Simulation summary

formula, space group, case, functional, remark, shortest center-to-vertex distance in the Cu coordination polyhedron [angstrom], average transverse strain [%]
In2Cu3SnSb3, Cm, -1.5% uniaxial strain along [010], r2SCAN, doubtful: the reference from which the result counts may be unsound, 2.720, 0.778